First-principles data

DFT (r2SCAN) predicts that Cu3Co [#71] (remark: another spin order may be lower) has a magnetic moment of 1.86 μB/formula unit.
r2SCAN+rVV10 predicts that Al2Si2O7 [#14] has a magnetic moment of 0.00 μB/formula unit.
DFT (r2SCAN) gives Fe3ZnAl4 [P4/mmm] a magnetic moment of 2.90 μB/formula unit.
DFT (r2SCAN) predicts that Sc2TaN3 [#62] has a magnetic moment of 0.00 μB/formula unit.
r2SCAN+U predicts that FeOsO4 [P21212] has a magnetic moment of 0.00 μB/formula unit.
r2SCAN+U predicts that RbTlCrF4 [#119] has a magnetic moment of 0.00 μB/formula unit.
DFT (r2SCAN) gives wolframite-type GaTaO4 [P2/c] a magnetic moment of 0.00 μB/formula unit.
r2SCAN+U predicts that NaPdTiCl7 [#12] has a magnetic moment of 0.00 μB/formula unit.
DFT (r2SCAN) gives Sc8N7 [Fm-3m] a magnetic moment of 0.00 μB/formula unit.
DFT (r2SCAN) gives La2Y2O5(O2) [#164] a magnetic moment of 0.00 μB/formula unit.
DFT (r2SCAN) gives Sc4As3Se [#65] a magnetic moment of 0.00 μB/formula unit.
SCAN+rVV10 gives CdRhF6 [R-3] a magnetic moment of 1.00 μB/formula unit.
rev-vdW-DF2 predicts that ErSeI [Pmmn] (remark: 4f moments left out) has a magnetic moment of 0.00 μB/formula unit.
DFT (r2SCAN) predicts that BaVF6 [#166] (remark: another spin order may be lower) has a magnetic moment of 1.00 μB/formula unit.
DFT (r2SCAN) predicts that AgMgAuO4 [#74] has a magnetic moment of 0.00 μB/formula unit.
PBE+U predicts that MnVO3F2 [P21/m] (remark: another spin order may be lower) has a magnetic moment of 4.00 μB/formula unit.
DFT (r2SCAN) gives KInBr3 [P-3] a magnetic moment of 0.00 μB/formula unit.
r2SCANh predicts that Ba2GaNbO6 [P-3m1] has a magnetic moment of 0.00 μB/formula unit.
hybrid DFT (HSE06) gives KLiRhF6 [#149] a magnetic moment of 1.00 μB/formula unit.
r2SCAN+rVV10 predicts that Sr2HfTaO6 [#14] has a magnetic moment of 0.00 μB/formula unit.
DFT (PBEsol) gives Ho3Sc2S7 [#8] (remark: 4f moments left out) a magnetic moment of 0.00 μB/formula unit.
DFT (r2SCAN) predicts that VMoN2 [#123] (remark: doubtful; another spin order may be lower) has a magnetic moment of 0.63 μB/formula unit.
DFT (r2SCAN) predicts that ScHf3N4 [#221] has a magnetic moment of 0.00 μB/formula unit.
DFT (r2SCAN) gives ZrHg [#123] (remark: the magnetic order is undecided) a magnetic moment of 0.00 μB/formula unit.